| formula | symmetry | method | result |
|---|---|---|---|
| Ta2WSnSe8 | P3m1 | r2SCAN+rVV10 | cell volume V (Z = 1) 272.3 Å³ |
| Ag2 Al1 Cu1 | P3m1 | PBEsol | volume of the unit cell (Z = 1) 60.32 Å³; volume per atom 15.08 Å³ |
| P2 Ra2 S6 | P2_1/c | r2SCAN | unit-cell volume 547.0 Å³; number of formula units Z 2 |
| Ba1 Bi1 F1 Mg1 | P4/nmm | r2SCAN | cell volume V 214.6 Å³; number of atoms in the cell 8 |